1. Cu4Mo5O17 (space group No. 2): r2SCAN energy above hull 1 meV/atom, cohesive energy 5.26 eV/atom, density 5.35 g/cm³
2. V2CrGe (space group No. 131): r2SCAN largest spin moment within a sphere 1.82 μB
3. PdAg2Sn4 (space group R-3m), on the lattice of PdCu2Sn4: r2SCAN lowest optical phonon at the zone centre (negative if imaginary) 50.36 cm⁻¹
4. SnSbF6 (space group Fm-3m): r2SCAN interband ε2 (3 eV) 0.57, interband ε2 (5 eV) 0.10
5. CsNa2Si17 (space group No. 227): r2SCAN plasma frequency 2.16 eV, rms Fermi velocity 3.55 ×10⁵ m/s, resistivity times mean free path 40.1 ×10⁻¹⁶ Ω m²
6. CoSF (space group No. 10), (001) surface, S-terminated, with Co beneath and, on the other side, F-terminated, with Co beneath: r2SCAN mean surface energy 0.45 J/m², mean tensile surface stress averaged over directions 0.9 N/m
7. Pd12ZnBi3 (space group P4/mmm): r2SCAN bulk modulus 148 GPa
8. Cs2NaIrCl6 (space group No. 225), +1.6% [110] uniaxial strain: PBEsol lowest optical phonon at the zone centre (negative if imaginary) 39.39 cm⁻¹, mean electronic relative permittivity 3.328, long-wavelength refractive index (mean over directions) 1.824
9. GeSb2Te4(0001)/Mg2Sn(111) interface: r2SCAN+rVV10 work of separation 0.48 J/m², shortest distance across 2.97 Å
10. NaLaRhH5 (space group P4/nmm): r2SCAN distance to the next valence band 0.00 eV
11. C14H8N2O8 (space group No. 41): r2SCAN+rVV10 calculated band gap 3.13 eV
12. C14H20N2O2 (space group No. 14): HSE06 calculated least direct gap 4.05 eV, calculated band gap with spin-orbit coupling 4.05 eV
13. C8H6EuNO8 (space group No. 2): r2SCAN+rVV10 shear modulus 10.3 GPa, Young's modulus 26.9 GPa, Poisson ratio 0.30, density 2.58 g/cm³, hydrostatic bulk modulus 11.0 GPa, universal anisotropy index 9.8
14. Sc5SbS4 (space group No. 71), (010) surface, Sc5SbS4-terminated, with Sc5SbS4 beneath: r2SCAN work function 2.91 eV
15. Sc3Au4In (space group No. 123): r2SCAN field gradient Vzz (In) 5.92 ×10²¹ V/m², field gradient's asymmetry (In) 0.00, quadrupole coupling size (In) 111 MHz, highest NQR line (In) 18.4 MHz
16. Sr5YSe6 (space group No. 12): r2SCAN+rVV10 (remark: metallic, and in good metals electrons carry most of the heat) bulk over shear modulus 1.53, longitudinal sound speed 4.52 km/s, transverse sound speed 2.67 km/s, mean sound speed 2.96 km/s, Debye temperature 287 K, minimum lattice thermal conductivity 0.58 W/(m K)
17. K2InNbO5 (space group No. 46), (011) surface: r2SCAN surface energy 0.64 J/m²
18. NaNiF3 (space group No. 63): r2SCAN+U bulk over shear modulus 2.16, longitudinal sound speed 5.45 km/s, transverse sound speed 2.92 km/s, mean sound speed 3.26 km/s, Debye temperature 436 K, minimum lattice thermal conductivity 1.3 W/(m K)
19. BaCaCuGa (space group R3m): r2SCAN+rVV10 quadrupole coupling size (Ca) 1.50 MHz, highest NQR line (Ca) 0.322 MHz, field gradient Vzz (Cu) 6.29 ×10²¹ V/m², field gradient's asymmetry (Cu) 0.00, quadrupole coupling size (Cu) 33.5 MHz, highest NQR line (Cu) 16.7 MHz
20. hexagonal NbN(10-11) on a Ba3V2O8(01-12) substrate: r2SCAN+rVV10 with HSE06 band edges (remark: this method failed a lab check: a barrier's change between two metals on one substrate) electron barrier 0.640 eV, hole barrier 4.70 eV
21. TiBr2F (space group No. 71): r2SCAN+U+rVV10 mean field temperature 32 K, Curie Weiss temperature -40 K, magnon bandwidth 14 meV, fastest magnon speed 7.5 km/s
22. Rb2CuCl3 (space group No. 62): r2SCAN+rVV10 mean Bader charge (Rb) 0.85 e, mean Bader charge (Cu) 0.60 e, mean Bader charge (Cl) -0.77 e
23. monolayer WS2 on Mg(0001): r2SCAN+rVV10 unrelaxed work of separation 0.497 J/m², spacing 2.738 Å, work function of the contact 3.958 eV, change of vacuum level on adding the sheet 0.390 eV
24. ZnAs2 (space group No. 98): SCAN+rVV10 calculated smallest direct gap 0.976 eV; vs expt.: ZnAs2 (P21/c): band gap 0.9 eV (298 K)
25. PrSeF (space group No. 129): PBEsol volume 18.8 Å³ per atom
26. LiBaGdO3 (space group Cmcm): r2SCAN gap slope with pressure -9.0 meV/GPa, calculated gap slope with log volume 0.84 eV, calculated least direct gap slope with log volume 0.70 eV, log moment slope with log volume 0.02, hydrostatic bulk modulus 93.6 GPa
27. La3Ir2Cu3 (space group Cmcm): r2SCAN mean Bader basin volume (La) 22.6 Å³, mean Bader basin volume (Ir) 27.1 Å³, mean Bader basin volume (Cu) 19.0 Å³
28. AgGaSiO5 (space group No. 1): r2SCAN magnetic moment 0.00 μB per atom
29. AgRu3O12 (space group No. 161): HSE06 calculated band gap 0.21 eV
30. CsKGeF6 (space group No. 149): r2SCAN r2SCAN gap without the coupling 6.89 eV
31. Cs4Np3Si4O17 (space group No. 12): r2SCAN+U nearest neighbours (Si–O) 1.62 Å, nearest neighbours (Np–O) 2.00 Å, nearest neighbours (Cs–O) 3.00 Å
32. AgHgAsS3 (space group Cc): r2SCAN electron mass (at 7° from [10−1]) 0.40 m_e, electron mass (along b) 0.60 m_e, electron mass (at 17° from [101]) 1.3 m_e